First-principles data

When Ba3InCmS6 in R-3c, No. 167 is calculated with r2SCAN+rVV10, the mean electron mass is 0.83 electron masses.
When NaSbSe2 in R-3m, No. 166 is calculated with DFT (PBEsol), the mean electron mass is 0.16 electron masses.
We ran r2SCAN meta-GGA on BaAgAuF6 in C2, No. 5 and found that its mean electron mass is 4.10 electron masses.
We ran r2SCAN meta-GGA on BaAlH5 in Pna21 and found that its mean electron mass is 0.83 electron masses.
We ran r2SCAN meta-GGA on Co5MnSe8 in F-43m, No. 216 and found that its mean electron mass is 0.99 electron masses.
We ran r2SCAN meta-GGA on K2Np3O8(TeO3)2 in P-1, No. 2 and found that its mean electron mass is 17.00 electron masses.
We ran r2SCAN+rVV10 on Tl2Ag2PaSe4 in C2/m and found that its mean electron mass is 0.34 electron masses.
When Bi3AsS3Te3 in Pm, No. 6 is calculated with r2SCAN+rVV10, the mean electron mass is 0.33 electron masses.
We ran HSE06+D3 on a two-dimensional crystal of SnS2 in R-3m, No. 166 (number of layers: 1) and found that its mean electron mass is 0.36 electron masses.
When Mn2GeCl6 in C2/m, No. 12 is calculated with r2SCAN+U+rVV10, the mean electron mass is 2.50 electron masses.
When W3MoO12 in I4mm, No. 107 (+1% biaxial strain parallel to (110)) is calculated with DFT (PBEsol) (remark: doubtful), the mean electron mass is 0.23 electron masses.
When C10H20F2N2O2Si2 in P2_1/c, No. 14 is calculated with r2SCAN+rVV10, the mean electron mass is 14.00 electron masses.
When Bi12SnO20 in I23 is calculated with r2SCAN meta-GGA, the mean electron mass is 0.60 electron masses.
We ran r2SCAN+D3(BJ) on C7H3F2P in P2_1/m, No. 11 and found that its mean electron mass is 2.67 electron masses.
When PbSi5C6 in C222, No. 21 is calculated with DFT-LDA, the mean electron mass is 0.38 electron masses.
We ran r2SCAN+rVV10 on Cs2AgScBr6 in Fm-3m, No. 225 and found that its mean electron mass is 6.40 electron masses.
We ran TM on InSeO3F in P2_1/m, No. 11 and found that its mean electron mass is 0.58 electron masses.
We ran r2SCAN+rVV10 on C13H16N2O4 in P-1, No. 2 and found that its mean electron mass is 2.20 electron masses.
When TlNiInF6 in P312, No. 149 is calculated with r2SCAN+U, the mean electron mass is 0.61 electron masses.
We ran r2SCAN+U on GdMn3V4O12 in R-3, No. 148 and found that its mean electron mass is 2.40 electron masses.
We ran r2SCAN meta-GGA on CsIn(HPO4)2 in P-1 and found that its mean electron mass is 0.52 electron masses.
We ran HLE16 on CaMg5N4 in C2 and found that its mean electron mass is 0.23 electron masses.
When BaLaAuTe3 in Cmcm is calculated with r2SCAN+rVV10, the mean electron mass is 0.78 electron masses.
We ran r2SCAN, without spin-orbit coupling, over all directions on MnV4S8 in F-43m and found that its mean electron mass is 2.12 electron masses.
We ran r2SCAN meta-GGA on Na4Si2S5 in P-1, No. 2 and found that its mean electron mass is 0.76 electron masses.
We ran HSE06 with spin-orbit coupling where it matters, over all directions on ZnO2 in Pa-3 and found that its mean electron mass is 1.86 electron masses.
When YOs3O9 in P21/m is calculated with r2SCAN meta-GGA, the mean electron mass is 1.20 electron masses.
We ran r2SCAN+rVV10 on RbKPb2Cl6 in Amm2, No. 38 and found that its mean electron mass is 0.46 electron masses.
When CaZnAsCl in R-3m, No. 166 is calculated with r2SCAN+D3(BJ), the mean electron mass is 0.17 electron masses.
When Ba2La2Cu2S4TeSe in Amm2, No. 38 is calculated with vdW-DF2, the mean electron mass is 0.93 electron masses.
We ran r2SCAN+U on Mn6O7F5 in C2, No. 5 and found that its mean electron mass is 3.30 electron masses.
We ran r2SCAN+U on huntite-type YFe3(BO3)4 in R32, No. 155 and found that its mean electron mass is 29.00 electron masses.